According to PBE, RbLi₅O₃ (P4/mmm, #123) has a volume of the unit cell of 101.2 Å³, a number of atoms in the cell of 9 and a volume per atom of 11.24 Å³. According to r2SCAN, GaRhF₆ (Imma, #74) has a unit cell volume of 528.6 Å³ and a number of atoms in the cell of 32. At the r2SCAN level, Cu₂VO₅ (Pnnm, #58) shows a volume of the conventional unit cell (Z = 4) of 414.7 Å³. According to r2SCAN, AlGaN₂ (P3m1, #156) has a unit cell volume (8 atoms) of 87.30 Å³. According to PET-MAD-S 1.6 (machine-learned potential), Ta4Nb2Mo (Cmmm) has a unit cell volume (14 atoms) of 252.0 Å³. At the PBEsol level, InGaPSb (P3m1) shows a conventional cell volume of 107.9 Å³ and a number of formula units Z of 1. According to PBEsol, TlCu3Se2 (C2/m) has a unit cell volume of 450.9 Å³, a number of atoms in the cell of 24 and a volume per atom of 18.79 Å³. According to r2SCAN, CsNiC₂N₂Br (I4/mmm, #139) has a unit cell volume of 584.7 Å³ and a number of atoms in the cell of 28. According to PBEsol, Mn4Co3Ni (P4/mmm) has a unit-cell volume of 90.32 Å³, a number of formula units Z of 1 and a volume per atom of 11.29 Å³. According to HSE06, V₂GaC (R3m, #160) has a cell volume (hexagonal axes) of 138.4 Å³ and a number of atoms in the cell of 12. According to PET-OMAD-S (machine-learned potential), Mg5Sc3 (I4/mmm) has a unit cell volume of 359.1 Å³, a number of formula units Z of 2 and a volume per atom of 22.44 Å³. According to r2SCAN, Sr₃BiN (P6₃/mmc, #194) has a volume of the unit cell of 867.9 Å³ and a number of formula units Z of 6. According to r2SCAN, NbCuSi (Cmcm, #63) has a unit-cell volume of 175.7 Å³ and a number of atoms in the cell of 12. According to r2SCAN, Ca₉Ge (P3̄1m, #162) has a cell volume V (Z = 1) of 412.1 Å³. At the LDA level, CdSiPAs (I2₁2₁2₁, #24) shows a unit cell volume (Z = 4) of 348.9 Å³ and a volume per atom of 21.81 Å³. According to PBE, BaCd2Sb2 (P-3m1) has a conventional cell volume of 166.2 Å³ and a number of atoms in the cell of 5.